Simulation summary

Calculations on hexagonal TaCoNi₄ in #191 with r2SCAN+SOC yield a local orbital moment on Ta for spin quantisation along the c axis of -0.008 Bohr magnetons, a local orbital moment on Ni for spin quantisation along the c axis of 0.004 Bohr magnetons, a Co orbital moment for magnetization along the a axis of 0.054 Bohr magnetons and a Ni orbital moment for magnetization along the a axis of 0.002 Bohr magnetons.
With r2SCAN, we obtain for triclinic BiB₃S₆ in #1 a calculated direct gap E_g,dir with spin-orbit coupling included of 1.20 eV.
Calculations on monoclinic PtHf₁₂Sn₃O₃₂ in #5 with r2SCAN yield a shear modulus μ of 82 GPa and a Young modulus of 215 GPa.
Calculations on tetragonal LiAgGa₂Se₄ in #82 with HSE06 yield an incompressibility of 46 GPa.
Calculations on tetragonal Sr₂Au₃Zn₅ in #115 with r2SCAN yield an EFG V_zz (Sr) of 2.92 ×10²¹ V/m², an electric field gradient asymmetry η at the strontium nucleus of 0.28, an unsigned quadrupole coupling constant (QCC) of Sr of 21.5 MHz and a highest NQR transition frequency for Sr of 3.56 MHz.
With r2SCAN, we obtain for Zr3Pd4In2 in P-3m1 a free-carrier plasma frequency of 2.15 eV, an RMS Fermi velocity of 2.51 ×10⁵ m/s, a resistivity–mean free path product (ρλ) of 29.9 ×10⁻¹⁶ Ω m², a plasma frequency along the direction where it is lowest of 2.06 eV, a largest principal value of ω_p of 2.32 eV and a ρ_0λ along the best axis of 28.8 ×10⁻¹⁶ Ω m².
With r2SCAN, we obtain for tetragonal TaV₂Ru₃ in #123 an interband ε_2 at 3 eV of 31 and an interband ε_2 at 5 eV of 14.
With B3LYP, we obtain for rhombohedral CaGe₃Se₄ in #160 a static ε_r of 29.0.
With r2SCAN, we obtain for tetragonal Rh₂ZrAl in #139 an EFG V_zz (Al) of -0.05 ×10²¹ V/m², an electric field gradient asymmetry η at the aluminum nucleus of 0.00, an unsigned quadrupole coupling constant (QCC) of Al of 0.163 MHz and a highest NQR transition frequency for Al of 0.049 MHz.
Calculations on trigonal VC₇S₂ in #143 (u: 5.8, j: 0.0, double counting: fixed, bands: r2scan, kelvin: 600) with r2SCAN+DMFT at 600 K with U = 5.8 eV, J = 0 eV and a fixed double counting, paramagnetic yield a gap in the paramagnetic DMFT spectral function of 0.0 eV, a DMFT mass enhancement of 1.27, a DMFT-calculated electronic heat capacity coefficient per f.u. of 11.7 mJ/(mol K²), a largest dynamically screened local magnetic moment along a single axis in the paramagnetic phase (DMFT) of 0.24 Bohr magnetons and a largest instantaneous local magnetic moment along one axis from DMFT of 1.58 Bohr magnetons.
With HSE06, we obtain for Mo_W–Cl_S in 2H-WS₂ a pair binding energy for Cl_S⁺ + Mo_W⁰ -> (Cl_S-Mo_W)⁺ (energy cost of separating the pair) of 0.06 eV and a pair binding energy for Cl_S⁰ + Mo_W⁰ -> (Cl_S-Mo_W)⁰ (energy cost of separating the pair) of 0.35 eV.
Calculations on rhombohedral YScO₂ in #166 with r2SCAN (remark: metallic, and in good metals electrons carry most of the heat) yield a Pugh's ratio B/G of 2.15, a longitudinal sound velocity of 6.96 km s⁻¹, a shear sound velocity of 3.73 km s⁻¹, a v_m of 4.16 km s⁻¹, a Debye temperature of 485 K and a κ_ph,min of 1.2 W/mK.